Calculations on Ga₂MgSiN₄ (I4̄2m, No. 121) with r2SCAN meta-GGA yield a root mean square displacement (RMSD) of gallium atoms along a single axis at 0 K of 3.5 pm and a root mean square displacement (RMSD) of gallium atoms along a single axis at room temperature of 5.7 pm.
With r2SCAN meta-GGA, we obtain for zinc-blende CdS (F4̄3m, No. 216) a root mean square displacement (RMSD) of sulfur atoms along a single axis at 0 K of 5.4 pm, a root mean square displacement (RMSD) of sulfur atoms along a single axis at room temperature of 13.4 pm, a root mean square displacement (RMSD) of cadmium atoms along a single axis at 0 K of 4.8 pm and a root mean square displacement (RMSD) of cadmium atoms along a single axis at room temperature of 14.8 pm.